First-principles data

With r²SCAN + SOC, we obtain for Ag2HPO4 [P3112] a spin-orbit-induced spin splitting in the valence band of 24 meV and a spin splitting ΔCB of 0.00 meV.
With r²SCAN + SOC, we obtain for orthorhombic Rb2Cd5As4 [Cmcm, orthorhombic] a spin-orbit-induced spin splitting in the valence band of 0.00 meV, a coefficient α of the SOC-induced valence-band spin splitting of 0.00 eV Å, a spin splitting ΔCB of 0.00 meV and a linear spin-splitting coefficient of the conduction band of 0.00 eV Å.
Calculations on rhombohedral KAsP2O8 [R-3, rhombohedral] with r²SCAN + SOC yield a spin-orbit-induced spin splitting in the valence band of 0.00 meV, a coefficient α of the SOC-induced valence-band spin splitting of 0.00 eV Å, a spin splitting ΔCB of 0.00 meV and a linear spin-splitting coefficient of the conduction band of 0.00 eV Å.
Calculations on hexagonal Ba3Ca3As4P2 [P-62m, hexagonal] with r²SCAN + SOC yield a spin-orbit-induced spin splitting in the valence band of 0.00 meV, a coefficient α of the SOC-induced valence-band spin splitting of 0.08 eV Å and a spin splitting ΔCB of 0.00 meV.